PbVO5SeF (No. 61) was studied in optB86b-vdW, where its unit cell volume (Z = 8) equals 1038 Å³. Within r2SCAN+D3(BJ)-ATM, Hf4CN3 (No. 164) is found to have a unit cell volume of 94.30 Å³, a number of atoms in the cell of 8 and a volume per atom of 11.79 Å³. Within DFT (PBEsol), Al2Ta3Sc3N2 (No. 38) is found to have a unit cell volume (Z = 2) of 307.2 Å³ and a volume per atom of 15.36 Å³. Within r2SCAN meta-GGA, Mg3B2N4 (No. 14) is found to have a unit cell volume of 733.7 Å³ and a number of atoms in the cell of 72. Within r2SCAN meta-GGA, InBa3N3 (No. 11) is found to have a unit cell volume of 727.7 Å³ and a number of formula units Z of 4. Within DFT (PBE), SnHfSi2O8 (No. 119) is found to have a unit cell volume (24 atoms) of 266.4 Å³. Within bond-order (force field), ZnCd3Te4 (P-43m) is found to have a unit cell volume of 258.1 Å³, a number of atoms in the cell of 8 and a volume per atom of 32.26 Å³. Within r2SCAN+D3(BJ), CsRbLi2SnSe4 (P2) is found to have a unit cell volume of 269.8 Å³ and a number of formula units Z of 1. CdSnS2 (No. 123) was studied in PET-OMAD-S (machine-learned potential), where its unit cell volume equals 86.06 Å³ and its number of formula units Z equals 1. FeSr2H6 (No. 225) was studied in MACE-MPA-0 (machine-learned potential), where its unit cell volume (Z = 4) equals 408.3 Å³ and its volume per atom equals 11.34 Å³. Within r2SCAN+rVV10, Cu3LiSe3 (No. 139) is found to have a unit cell volume of 529.2 Å³ and a number of atoms in the cell of 28. Mg3Zn2O5 (R-3m) was studied in GAM, where its unit cell volume (hexagonal axes) equals 299.5 Å³ and its number of formula units Z equals 3.